Simulation summary

r²SCAN run on Al₃MgBa [#119] finished: ε″ (interband, 3 eV) = 18, ε″ (interband, 5 eV) = 3.6
r²SCAN run on Ga₄AgPtY₂ [#38] finished: ε″ (interband, 0.5 eV) = 40, ε″ (interband, 0.75 eV) = 29, ε″ (interband, 1 eV) = 34, ε″ (interband, 1.25 eV) = 33, ε″ (interband, 1.5 eV) = 27, ε″ (interband, 2 eV) = 20
r²SCAN run on Zn₄Ag₄Ca₃ [#12] finished: ε″ (interband, 0.5 eV) = 112, ε″ (interband, 0.75 eV) = 58, ε″ (interband, 1 eV) = 32, ε″ (interband, 1.25 eV) = 23, ε″ (interband, 1.5 eV) = 15, ε″ (interband, 2 eV) = 7.4
r²SCAN+rVV10 run on BaRhSb [P213] finished: ε″ (interband, 0.5 eV) = 26, ε″ (interband, 0.75 eV) = 30, ε″ (interband, 1 eV) = 25, ε″ (interband, 1.25 eV) = 21, ε″ (interband, 1.5 eV) = 14, ε″ (interband, 2 eV) = 18